Simulation summary

With r2SCAN with HSE06 band edges, we obtain for a manganese-on-scandium substitution (MnSc) in cubic scandium sesquioxide in Ia3̄ (Wyckoff position 24d at (0.29, 0, 0.25)) a (+2/+1) double donor level above the valence band of 0.52 eV, a (+2/+1) double donor level below the conduction band of 5.18 eV, a (+1/0) donor level above the valence band of 2.28 eV, a (+1/0) donor level below the conduction band of 3.41 eV, a (0/-1) acceptor level above the valence band of 3.29 eV and a (0/-1) acceptor level below the conduction band of 2.41 eV.

With DD-RSH-CAM, we obtain for interstitial chlorine (Clᵢ) in LiCl·H₂O in Cmcm a (+1/0) donor level above the valence band of 3.46 eV, a (+1/0) donor level below the conduction band of 5.78 eV, a (0/-1) acceptor level above the valence band of 4.06 eV and a (0/-1) acceptor level below the conduction band of 5.18 eV.